Simulation summary

Formula & Space group & Case & Functional & Result \\
\hline
Co₂ScP₂ & P4/nmm & - & r²SCAN + SOC & magnetic anisotropy energy density -0.23 MJ/m³; E_MCA -0.093 meV per magnetic atom; spin-only saturation magnetization μ₀M_s 0.10 T \\
PbSrBr₂F₂ & P4mm & - & DFT (r2SCAN) & mh* (ab plane) 2.2 m0; effective mass of holes in the c direction 3.4 m0 \\
K₂Be(SeO₄)₂·2H₂O & P2₁/c & - & r²SCAN + SOC & spin splitting ΔEVB 0.00 meV; linear-in-k valence-band spin-splitting parameter 0.00 eV Å; conduction band spin-splitting energy 0.00 meV; coefficient α of the linear-in-k spin splitting in the conduction band 0.00 eV Å \\
Sr2InBiAs & P21/m & - & r²SCAN+rVV10 & dip position in the reflection spectrum 460 nm; R_min at the reflectivity dip 35 % \\
Ga₆Ir₄Ca & I4̄2m & - & DFT (r2SCAN) & enthalpy of formation -0.48 eV atom⁻¹ \\
Sn₃AuCu & P1̄ & Sn-119 Moessbauer spectrometry & DFT (r2SCAN) & mean isomer shift δ with respect to CaSnO₃ or SnO₂ 2.57 mm/s \\
PtBeS₂ & P4₂/mmc & carriers: both & full matrix elements in PBEsol, on HSE06's bands & μe from full e–ph matrix elements 700 cm2/V·s; mobility of holes computed using the full matrix elements 200 cm2/V·s \\
Cs2SnSb & Pmc21 & - & r²SCAN+rVV10 & mean Bader basin volume V_Bader of Cs 39.9 Å³; mean Bader basin volume V_Bader of Sn 40.4 Å³; mean Bader basin volume V_Bader of Sb 49.4 Å³ \\